compound  space group  functional  remark  result
CuGaTe2  P4/mmm  DFT-PBE  -  unit cell volume 93.95 Å³; number of atoms in the cell 4; volume per atom 23.49 Å³
SeOCl2  Pca21  SevenNet-0+D3(BJ) (machine-learned potential)  -  unit cell volume (16 atoms) 353.2 Å³; volume per atom 22.07 Å³
ScZr3N5  Cmcm  DFT-r2SCAN  -  unit cell volume 435.6 Å³; number of formula units Z 4; volume per atom 12.10 Å³
RuGa2  Fddd  DFT-PBEsol  -  unit cell volume (24 atoms) 332.6 Å³; volume per atom 13.86 Å³
Ti4AuZnN2  P-6m2  DFT-r2SCAN  -  unit cell volume (Z = 1) 105.4 Å³; volume per atom 13.17 Å³
Mn2CoNi12  C2/m  DFT-r2SCAN  -  unit cell volume 328.7 Å³; number of formula units Z 2; volume per atom 10.96 Å³
SmBS3  Pna21  DFT-r2SCAN  -  unit cell volume 397.6 Å³; number of atoms in the cell 20
Nb4SnC2Sb  P-6m2  DFT-r2SCAN  -  unit cell volume 127.4 Å³; number of formula units Z 1
Pt3Zn2  P4/mmm  DFT-r2SCAN  -  unit cell volume 143.8 Å³; number of atoms in the cell 10; volume per atom 14.38 Å³
RuSnPb  Ima2  PET-OMat-S (machine-learned potential)  -  unit cell volume (Z = 4) 254.3 Å³; volume per atom 21.19 Å³
Np2Rh2Al  P4/mbm  DFT-PBEsol  -  unit cell volume (10 atoms) 188.1 Å³; volume per atom 18.81 Å³
La3O4  P-3m1  DFT-r2SCAN  -  unit cell volume 258.0 Å³; number of formula units Z 2
In2AlSe4  I-4  MS-PBEl  -  unit cell volume 427.8 Å³; number of atoms in the cell 14
Th3HgN  Pm-3m  DFT-r2SCAN  -  unit cell volume (Z = 1) 123.9 Å³
Y3Zn11  Immm  DFT-r2SCAN  -  unit cell volume (Z = 2) 487.8 Å³
OsMnO4  Cmmm  RPBE  doubtful: it relaxed to a cell whose proportions differ from the given one's by over 8%  unit cell volume (Z = 2) 128.0 Å³; volume per atom 10.67 Å³
Bi4Se4IBr2Cl  Cm  SevenNet-l3i5+D3(BJ) (machine-learned potential)  -  unit cell volume 757.3 Å³; number of atoms in the cell 24
FeNi2  Immm  DFT-r2SCAN  -  unit cell volume 65.70 Å³; number of atoms in the cell 6
beta-WB  Cmcm  DFT-r2SCAN  -  unit cell volume 82.76 Å³; number of atoms in the cell 8
La2ScCu  P4mm  SCAN  -  unit cell volume 107.5 Å³; number of formula units Z 1
Pb2SnNb3O9  P-3m1  DFT-r2SCAN  -  unit cell volume 199.8 Å³; number of formula units Z 1
YVSe2Te2  P-6m2  PBE+D3(BJ)  not the ground state  unit cell volume (Z = 1) 151.9 Å³
BaSr5O6  C2/m  DFT-PBEsol  -  unit cell volume (24 atoms) 420.9 Å³; volume per atom 17.54 Å³
MgY2S3  P-3m1  TM  -  unit cell volume (6 atoms) 118.8 Å³; volume per atom 19.80 Å³